Simulation summary

| Compound | Symmetry | Theory | Remark | Magnetic moment per formula unit [μB] |
|---|---|---|---|---|
| BiCrO3 | Pna21 | r2SCAN+U | - | 0.00 |
| K₁₆Na₂Ni₉O₁₈ | I4/mmm | r2SCAN+U | - | 0.00 |
| Co₅Pt₂Ga | Amm2 | r2SCAN | - | 9.79 |
| CoNiRu | P3m1 | PBEsol | another spin order may be lower | 1.76 |
| LaMnC | P4/nmm | r2SCAN+rVV10 | - | 1.73 |
| W₄Fe₂Ge | Cmmm | r2SCAN | - | 0.00 |
| Cd3Zn12MnSe16 | I-43m | r2SCAN | the magnetic order is undecided | 5.00 |
| CaAgFeF₆ | P4₂nm | r2SCAN+U | - | 0.00 |
| Th3SiBi2 | Fddd | r2SCAN | - | 0.00 |
| VNi₄Cu₂Pb | I-4m2 | r2SCAN | - | 0.00 |
| Hf₄CoAg | P4/mmm | PBEsol+SOC | - | 0.47 |
| V4Zn2C3 | P-3m1 | r2SCAN | - | 0.00 |